Simulation summary

1. Fr2UTe3O12 (R-3m): r²SCAN energy above hull 0.0 meV/atom, states at Fermi level 0.09 per eV per atom, unenhanced Sommerfeld coefficient 4.0 mJ/(mol K²), density 6.98 g/cm³, formation energy with spin-orbit coupling -1.769 eV/atom
2. Hf3TiBi2As2 (P-6m2): PBEsol+DMFT electronic heat capacity coefficient γ 5.576 mJ/(mol K²)
3. Hf3Fe2Si3 (Cmcm): r²SCAN+DMFT at 600 K with a fixed double counting magnetic ions' share of the states at the poorer edge of the gap by DMFT, taken as 0 if there is no gap or a wide band sets it 0.00 %, electronic heat capacity coefficient by DMFT 17.44 mJ/(mol K²)
4. CdC2H3PO3·H2O (Pmn2_1): r²SCAN+rVV10 isochoric heat capacity (50 K) 38 J/(mol K), isochoric heat capacity (100 K) 79 J/(mol K), isochoric heat capacity (200 K) 130 J/(mol K), isochoric heat capacity (298 K) 166 J/(mol K), isochoric heat capacity (600 K) 230 J/(mol K), isochoric heat capacity (1000 K) 266 J/(mol K)
5. SbO(AsO4) (P2_12_12_1): r²SCAN vibrational entropy (50 K) 7.7 J/(mol K), vibrational entropy (100 K) 29.4 J/(mol K), vibrational entropy (200 K) 79.1 J/(mol K), vibrational entropy (298 K) 122.5 J/(mol K), vibrational entropy (600 K) 221.2 J/(mol K), vibrational entropy (1000 K) 303.8 J/(mol K)
6. KEuCu2Te4 (P4mm): r²SCAN+rVV10 energy above hull 23 meV/atom, cohesive energy 3.49 eV/atom, states at Fermi level 0.48 per eV per atom, unenhanced Sommerfeld coefficient 9.12 mJ/(mol K²), density 6.41 g/cm³, formation energy with spin-orbit coupling -0.789 eV/atom
7. Co2NiPt7Cu6 (P1): PBEsol+DMFT electronic heat capacity coefficient γ 130.58 mJ/(mol K²)
8. HfRhNiZn (I-4m2): PBEsol+DMFT electronic heat capacity coefficient γ 3.484 mJ/(mol K²)
9. Zr2GeN (P6_3/mmc): r²SCAN energy above hull 138 meV/atom, cohesive energy 6.29 eV/atom, states at Fermi level 0.39 per eV per atom, unenhanced Sommerfeld coefficient 3.68 mJ/(mol K²), density 7.04 g/cm³
10. Ti6Zn5Sn (Cmmm): r²SCAN energy above hull 16 meV/atom, cohesive energy 3.52 eV/atom, states at Fermi level 0.38 per eV per atom, unenhanced Sommerfeld coefficient 10.7 mJ/(mol K²), density 6.33 g/cm³, formation energy with spin-orbit coupling -0.290 eV/atom
11. Cu3AsSe2S2 (C2): r²SCAN energy above hull 24 meV/atom, cohesive energy 3.42 eV/atom, states at Fermi level 0.14 per eV per atom, unenhanced Sommerfeld coefficient 2.72 mJ/(mol K²), density 5.14 g/cm³
12. K3GeO3(NH2) (P-1): r²SCAN isochoric heat capacity (50 K) 47 J/(mol K), isochoric heat capacity (100 K) 101 J/(mol K), isochoric heat capacity (200 K) 150 J/(mol K), isochoric heat capacity (298 K) 176 J/(mol K), isochoric heat capacity (600 K) 211 J/(mol K), isochoric heat capacity (1000 K) 226 J/(mol K)
13. beta-MoGe2, uniaxially strained by -0.8% along [110]: PBEsol+DMFT electronic heat capacity coefficient γ 1.419 mJ/(mol K²)
14. CoPd3As2 (Ibam): r²SCAN energy above hull 39 meV/atom, cohesive energy 4.08 eV/atom, states at Fermi level 0.38 per eV per atom, unenhanced Sommerfeld coefficient 5.40 mJ/(mol K²), density 9.71 g/cm³
15. Rb2Pu2SnSe6 (C2/m): r²SCAN+rVV10 energy above hull 59 meV/atom, cohesive energy 4.01 eV/atom, states at Fermi level 0.05 per eV per atom, unenhanced Sommerfeld coefficient 1.3 mJ/(mol K²), density 5.71 g/cm³, formation energy with spin-orbit coupling -1.384 eV/atom
16. BaSi (Cmcm): r²SCAN energy above hull 0.0 meV/atom, cohesive energy 3.88 eV/atom, states at Fermi level 0.24 per eV per atom, unenhanced Sommerfeld coefficient 1.12 mJ/(mol K²), density 4.34 g/cm³ [expt.: density = 4.433 g/cm³ (X-ray)]